Computed values

Calculations on orthorhombic Cu4SrSi2 in #65 with r²SCAN yield a reflectance at 450 nm of 45 %, a reflectance at 550 nm of 49 %, a reflectance at 633 nm of 56 % and a reflectance at 650 nm of 56 %.
Calculations on monoclinic Y6C2O in #12 with r2SCAN+rVV10 yield a reflectance at 450 nm of 29 %, a reflectance at 550 nm of 32 %, a reflectance at 633 nm of 36 % and a reflectance at 650 nm of 38 %.
Calculations on monoclinic Nb3Sc2MgN6 in #12 with r²SCAN yield a reflectance at 450 nm of 42 %, a reflectance at 550 nm of 51 %, a reflectance at 633 nm of 59 % and a reflectance at 650 nm of 59 %.
With r²SCAN, we obtain for orthorhombic SnInMgY in #47 a reflectance at 450 nm of 63 %, a reflectance at 550 nm of 63 %, a reflectance at 633 nm of 65 % and a reflectance at 650 nm of 66 %.
With r2SCAN+rVV10, we obtain for rhombohedral Sb3Te in #166 a reflectance at 450 nm of 91 %, a reflectance at 550 nm of 92 %, a reflectance at 633 nm of 92 % and a reflectance at 650 nm of 91 %.
Calculations on MgZrAu4 in Cmmm with r²SCAN yield a reflectance at 450 nm of 51 %, a reflectance at 550 nm of 50 %, a reflectance at 633 nm of 45 % and a reflectance at 650 nm of 45 %.
Calculations on tetragonal PdMo4V5 in #123 with r²SCAN yield a reflectance at 450 nm of 56 %, a reflectance at 550 nm of 60 %, a reflectance at 633 nm of 63 % and a reflectance at 650 nm of 64 %.
Calculations on YPt2Si2 in I4/mmm with r²SCAN yield a reflectance at 450 nm of 42 %, a reflectance at 550 nm of 50 %, a reflectance at 633 nm of 51 % and a reflectance at 650 nm of 54 %.
Calculations on tetragonal La5P4O in #79 with r2SCAN+rVV10 yield a reflectance at 450 nm of 28 %, a reflectance at 550 nm of 29 %, a reflectance at 633 nm of 31 % and a reflectance at 650 nm of 31 %.
Calculations on tetragonal AuK2 in #140 with r²SCAN yield a reflectance at 450 nm of 17 %, a reflectance at 550 nm of 27 %, a reflectance at 633 nm of 38 % and a reflectance at 650 nm of 38 %.
With r²SCAN, we obtain for orthorhombic Pd2PrGe in #62 a reflectance at 450 nm of 46 %, a reflectance at 550 nm of 55 %, a reflectance at 633 nm of 56 % and a reflectance at 650 nm of 56 %.
With r²SCAN, we obtain for cubic Pd4AgSe8 in #216 a reflectance at 450 nm of 49 %, a reflectance at 550 nm of 52 %, a reflectance at 633 nm of 53 % and a reflectance at 650 nm of 52 %.
With r²SCAN, we obtain for orthorhombic Ag3La in #63 a reflectance at 450 nm of 51 %, a reflectance at 550 nm of 55 %, a reflectance at 633 nm of 63 % and a reflectance at 650 nm of 64 %.
Calculations on tetragonal Nb5Si3 in #140 with r²SCAN yield a reflectance at 450 nm of 47 %, a reflectance at 550 nm of 50 %, a reflectance at 633 nm of 54 % and a reflectance at 650 nm of 54 %.
Calculations on tetragonal SnGaRh2 in #123 with r²SCAN yield a reflectance at 450 nm of 49 %, a reflectance at 550 nm of 51 %, a reflectance at 633 nm of 51 % and a reflectance at 650 nm of 51 %.
Calculations on tetragonal MnGeAsO in #129 with r2SCAN+rVV10 yield a reflectance at 450 nm of 34 %, a reflectance at 550 nm of 34 %, a reflectance at 633 nm of 32 % and a reflectance at 650 nm of 32 %.
With r²SCAN, we obtain for monoclinic Ni2Zr3Hf2 in #12 a reflectance at 450 nm of 55 %, a reflectance at 550 nm of 57 %, a reflectance at 633 nm of 56 % and a reflectance at 650 nm of 57 %.
Calculations on orthorhombic Ni4ZrSc2Ge2Si2 in #71 with r²SCAN yield a reflectance at 450 nm of 44 %, a reflectance at 550 nm of 51 %, a reflectance at 633 nm of 51 % and a reflectance at 650 nm of 51 %.
Calculations on hexagonal Ga4InCa in #191 with r²SCAN yield a reflectance at 450 nm of 81 %, a reflectance at 550 nm of 82 %, a reflectance at 633 nm of 78 % and a reflectance at 650 nm of 77 %.
Calculations on tetragonal CuPdCaGe2 in #119 with r²SCAN yield a reflectance at 450 nm of 38 %, a reflectance at 550 nm of 43 %, a reflectance at 633 nm of 53 % and a reflectance at 650 nm of 53 %.
With r²SCAN, we obtain for orthorhombic PtPdLa2Ge4 in #38 a reflectance at 450 nm of 45 %, a reflectance at 550 nm of 48 %, a reflectance at 633 nm of 50 % and a reflectance at 650 nm of 50 %.
With r²SCAN, we obtain for orthorhombic SnPd2Mg8 in #44 a reflectance at 450 nm of 72 %, a reflectance at 550 nm of 72 %, a reflectance at 633 nm of 67 % and a reflectance at 650 nm of 67 %.
Calculations on LaMgIrGe2 in I-4m2 with r²SCAN yield a reflectance at 450 nm of 47 %, a reflectance at 550 nm of 47 %, a reflectance at 633 nm of 49 % and a reflectance at 650 nm of 48 %.
With r²SCAN, we obtain for tetragonal Sn4CuIr3Ca2 in #115 a reflectance at 450 nm of 44 %, a reflectance at 550 nm of 52 %, a reflectance at 633 nm of 60 % and a reflectance at 650 nm of 63 %.